When Ag2AlGaSe4 (space group #82) is calculated with r2SCAN+rVV10, the electron density-of-states effective mass is 0.14 m_e, the conduction band effective density of states N_c at 300 K is 1.3e+18 cm⁻³, the energy separation between the two lowest conduction bands is 1.39 eV, the hole effective mass is 0.79 m_e, the density of states effective mass of holes is 0.93 m_e and the valence-band effective DOS at 300 K is 2.2e+19 cm⁻³.
We ran r2SCAN meta-GGA on Na3Ca3OsO8 (space group R-3m) and found that its E above hull is 49 meV atom⁻¹, its E_coh is 4.87 eV/atom, its theoretical density is 4.01 g/cc and its formation enthalpy with spin-orbit coupling is -2.185 eV/atom.
We ran r2SCAN meta-GGA on O18Ru7Sr2 (space group #2) and found that its B/G is 2.02, its v_l is 5.89 km s⁻¹, its shear-wave speed c_s is 3.22 km s⁻¹, its mean sound velocity v_m is 3.59 km s⁻¹, its Debye temperature θ_D is 471 K and its amorphous limit of the lattice thermal conductivity is 1.3 W/(m·K).
When Mg2HgZnTe4 (space group Pmm2) (+1.6% biaxial strain in the (100) plane, other dimensions held) is calculated with DFT (PBEsol), the softest optical mode frequency at q = 0 (negative if unstable) is 27.72 cm⁻¹.
When CNbSnTi (space group #164) is calculated with r2SCAN meta-GGA, the free-carrier plasma energy without interband screening is 4.65 eV, the unscreened plasma energy (minimum over polarisation directions) is 2.42 eV, the energy of the lowest plasmon mode is 16.95 eV, the total solar absorptance of an opaque surface is 44 %, the fraction of daylight transmitted by a 10-nm-thick film is 30 % and the width of the hyperbolic frequency range is 0.00 eV.
We ran r2SCAN+U on CrO5SrV (space group #15) and found that its net magnetic moment μ is 0.00 μB per atom.
When monoclinic Ag2ZnSiS4(010) with a hexagonal RhTe(10-11) overlayer is calculated with r2SCAN+rVV10 with HSE06 band edges (remark: this method failed a lab check: a barrier's change between two metals on one substrate), the n-type Schottky barrier is 1.52 eV and the p-type Schottky barrier is 1.46 eV.
We ran r2SCAN meta-GGA on rhodium diarsenide (space group #14) and found that its single-axis rms displacement u_rms (Rh, 0 K) is 0.031 Å and its single-axis rms displacement u_rms (As, 0 K) is 0.036 Å.
We ran r2SCAN with spin–orbit coupling on NiPt2Se6 (space group #12) (remark: The undoped crystal's own electrons and holes change the coefficient by 10 μV/K or more up to 10²⁰ per cm³ at 300 K, up to 10²⁰ at 600 K and up to 10²¹ at 900 K, and the second set's often at heavier doping and lower temperature too. Those values, of which some even have their sign reversed, hang on the overlap, and on giving electrons and holes the same relaxation time. r2SCAN can close a real gap. HSE06 gives these bands a gap of 0.11 eV) and found that its Seebeck coefficient α without doping (third most conductive axis, T = 300 K) is -80 uV/K, its Seebeck coefficient α without doping (third most conductive axis, T = 600 K) is -134 uV/K and its Seebeck coefficient α without doping (third most conductive axis, T = 900 K) is -124 uV/K.
We ran r2SCAN meta-GGA on B2Na2S5 (space group #62) and found that its nearest-neighbour B–S distance is 1.77 Å and its nearest-neighbour Na–S distance is 2.83 Å.
When Al3As3B5P5 (space group #156) is calculated with DFT (PBEsol), the softest optical mode frequency at q = 0 (negative if unstable) is 43.95 cm⁻¹.
When B3NO10Pb3 (space group #62) is calculated with r2SCAN meta-GGA, the conduction-band effective mass is 4.70 m_e.
We ran r2SCAN meta-GGA on Ca2NPZn (space group #11) (absolute temperature 600 K) and found that its κ_L is 2.6 W/(m·K), its isotopically pure lattice thermal conductivity is 2.7 W/(m·K), its lattice thermal conductivity at a grain size of 100 nm is 2.1 W/(m·K), its lattice component of thermal diffusivity is 1.2 mm²/s, its constant-volume heat capacity is 2.14 MJ/(m³ K) and its C_v-weighted anharmonic phonon linewidth as % of frequency is 3.8.
When Fe5Pb (space group #164) (FM state) is calculated with r2SCAN meta-GGA, the mean atomic volume is 13.9 Å^3/atom.
We ran r2SCAN meta-GGA on Au2DySi2 (space group #139) and found that its formation energy from the elements is -0.60 eV/atom.
When BaLa3Ni2O8 (space group Amm2) is calculated with HSE06 hybrid DFT, the largest absolute integrated magnetization in any Ni atomic sphere is 1.60 μ_B and the largest absolute integrated magnetization in any O atomic sphere is 0.10 μ_B.